We ran SevenNet-0 (machine-learned potential) on the (10$\bar{1}$0) face of CoGe$_2$In$_3$Sc$_3$ (P$\bar{6}$2m, #189) (d$_{slab}$ = 12.1 Å) and found that its E$_{surf}$ is 0.8 J m-2.